First-principles data

NdBi2O4Cl [P4/mmm]; r2SCAN; elastic stiffness constant C11 170 GPa; elastic stiffness constant C12 84.7 GPa; elastic stiffness constant C13 30.6 GPa; elastic stiffness constant C33 86.9 GPa; elastic stiffness constant C44 16.8 GPa; elastic stiffness constant C66 79.9 GPa
rhombohedral Li2MgZnN2 [No. 160]; PET-OMat-S (machine-learned potential); C44 97.26 GPa; VRH Poisson's ratio 0.199; speed of sound (longitudinal, polycrystalline) 7.697 km s⁻¹; polycrystalline transverse sound velocity 4.718 km s⁻¹; θD^el 715.0 K
RuRhAu2 [I-4m2]; PBEsol+DMFT; largest lasting magnetic moment of any d shell in the paramagnetic regime 0.646 μB; max. d-shell μ_inst 1.704 μB; m*/m_band 1.427
hcp Cd; LDA; ρλ figure of merit for basal-plane transport 11.80 10⁻¹⁶ Ω m²; product of resistivity and electron mean free path along the c direction 12.14 10⁻¹⁶ Ω m²
monoclinic Sc2Zr2N3(201) slab [No. 12]; r2SCAN; E_surf 2.06 J/m2
tetragonal NiAlGe [No. 129]; PBEsol; lowest q = 0 optical phonon frequency ν_opt (minus sign if imaginary) 121.8 cm^-1; ρph(300 K) in the ab plane 13.03 μΩ·cm; phonon-induced electrical resistivity in the c direction at 300 K 19.93 μΩ·cm; electron-phonon interaction constant lambda 0.327; electronic mean free path at T = 300 K 8.874 nm
La2SiO5 [P21/c], at 300 K; r2SCAN; median phonon mean free path for heat conduction 33 nm; median vg (heat carriers) 2.9 km s⁻¹; median τ of heat-carrying phonons 8.5 ps
cubic Na10CaSi12 [No. 217]; r2SCAN; DOS effective mass md* of the conduction band 2.2 mₑ; conduction band effective density of states Nc at 300 K 8.4e+19 per cm³; ΔE to next CB 0.38 eV; effective mass of holes 1.8 mₑ; density-of-states mass md* for holes 4.4 mₑ; effective valence band density of states (300 K) 2.3e+20 per cm³
orthorhombic CaCuSn2 [No. 71]; r2SCAN; DOS at the Fermi level (SOC included) 0.29 per eV per atom
rhombohedral InB5P6 [No. 146]; PBEsol; mean atomic volume 13.4 Å³/atom
rhombohedral HgCdTe2 [No. 160]; HSE06; theoretical minimum direct band gap 0.59 eV
orthorhombic PbZn4Te5 [No. 44]; PET-OMAD-S (machine-learned potential); mean atomic volume 30.9 Å³/atom
monoclinic LaAs2P [No. 6], free carriers (electrons); r²SCAN + spin-orbit coupling (remark: The undoped crystal's own electrons and holes change the coefficient by 10 μV/K or more up to 10¹⁹ per cm³ at 300 K, up to 10²⁰ at 600 K and up to 10²⁰ at 900 K, and the second set's often at heavier doping and lower temperature too. Those values hang on the overlap, and on giving electrons and holes the same relaxation time. r2SCAN can close a real gap. HSE06 gives these bands no gap); maximum S²σ/τ at 300 K 4.9 ×10¹⁰ W/(m K² s); maximum S²σ/τ at 600 K 14 ×10¹⁰ W/(m K² s); maximum S²σ/τ at 900 K 30 ×10¹⁰ W/(m K² s)
amorphous aluminum hafnium tantalum oxide (Hf/(Al+Hf+Ta) = 0.41, Ta/(Al+Hf+Ta) = 0.05); r²SCAN+rVV10 (remark: a learned potential made the glass); ε∞ 3.62; static dielectric constant κ 14.5
monoclinic SnV4O12 [No. 5]; GW (G0W0 from r²SCAN); theoretical minimum direct band gap 4.95 eV; quasiparticle renormalization factor Z at the VBM 0.72; quasi-particle pole strength at the conduction band bottom 0.75; theoretical band-gap energy (incl. SOC) 4.88 eV; theoretical smallest direct gap including spin–orbit coupling (SOC) 4.94 eV
hexagonal LiBaAs [No. 187], free carriers (electrons); HSE06 + spin-orbit coupling; maximum S²σ/τ at 300 K 25 ×10¹⁰ W/(m K² s); maximum S²σ/τ at 600 K 55 ×10¹⁰ W/(m K² s); maximum S²σ/τ at 900 K 81 ×10¹⁰ W/(m K² s)
tetragonal Ba2Au3Zn4In [No. 115]; r2SCAN; barium 5d density of states at the Fermi energy per eV per barium atom 0.87; gold 5d density of states at the Fermi energy per eV per gold atom 0.058; zinc 3d density of states at the Fermi energy per eV per zinc atom 0.006; indium 5s density of states at the Fermi energy per eV per indium atom 0.054; indium 5p density of states at the Fermi energy per eV per indium atom 0.75
TaNb2Cr4Mo [Pmmm]; LAK; theoretical energy gap 0.00 eV
trigonal TlTmGeCl6 [No. 149]; r²SCAN+rVV10; shortest Tm–Cl bond length 2.60 angstrom; shortest Ge–Cl bond length 2.66 angstrom; shortest Tl–Cl bond length 3.15 angstrom
monoclinic Cu3O2(AsF6) [No. 12]; r²SCAN+U+rVV10; saturation magnetisation μ_0M_s 0.15 T; spin polarization of the density of states at the Fermi level -100 %
orthorhombic V5Ru6Zn(010) slab [No. 65], 18.9 Å film; SG4; vacuum work function 4.76 eV
tetragonal LaV2Si2C [No. 123], neutral Vac_C, 24-atom cell; HSEsol; density of states within about 0.4 eV of the Fermi energy 0.416 states/eV per atom
(NH4)2C8O4F4 [C2/m]; r²SCAN+rVV10; elastic stiffness constant C46 0.4 GPa
tetragonal AgAlGeSe4 [No. 82]; r²SCAN+rVV10 and r²SCAN; electron Fröhlich coupling constant 0.583; Eb (electron polaron) 17 meV; electron polaron effective mass 0.63 mₑ; hole Fröhlich coupling constant 0.906; polaron binding energy for holes 27 meV; hole polaron effective mass 1.5 mₑ
monoclinic Mg2Ge2P3N [No. 5]; PET-OMAD-S (machine-learned potential); polycrystalline transverse sound velocity 3.256 km s⁻¹; θD^el 407.8 K
P63/mmc WSe2(0001) on P-3m1 TiS2(0001); r²SCAN+rVV10; work of interfacial separation 0.38 J/m2; shortest nearest-neighbour distance across the interface 3.51 angstrom; interfacial dipole energy -1.05 eV
Li2Nb2Se3S [P3m1], +3% uniaxial strain along [11-20]; HSE06; lowest q = 0 optical phonon frequency ν_opt (minus sign if imaginary) 46.42 cm^-1
tantalum ditelluride (20-1) on top of boron suboxide (0001); r²SCAN+rVV10; shortest nearest-neighbour distance across the interface 2.32 angstrom; interfacial dipole energy 0.29 eV
tetragonal Hf2Pd2InBi [No. 122], p-type carriers; r²SCAN + spin-orbit coupling (remark: The undoped crystal's own electrons and holes change the coefficient by 10 μV/K or more up to 10¹⁹ per cm³ at 600 K and up to 10²⁰ at 900 K, and the second set's often at heavier doping and lower temperature too. Those values, of which some even have their sign reversed, hang on the gap, and on giving electrons and holes the same relaxation time. HSE06 gives these bands a gap of 0.46 eV); maximum S²σ/τ at 300 K 16 ×10¹⁰ W/(m K² s); maximum S²σ/τ at 600 K 37 ×10¹⁰ W/(m K² s); maximum S²σ/τ at 900 K 54 ×10¹⁰ W/(m K² s)
BaSi0.375Ge0.625O3 [P212121], random alloy; HSE06; theoretical energy gap 5.66 eV
orthorhombic RbLaZnSe3 [No. 63]; r²SCAN+rVV10; m*h,a 0.44 mₑ; hole effective mass along b 3.1 mₑ; c-axis hole effective mass 32 mₑ
cubic BiRhS [No. 198], P_S; HSE06; charge-state transition level (0/1-) referenced to the VBM 0.00 eV; charge-state transition level (0/1-) under the CBM 0.94 eV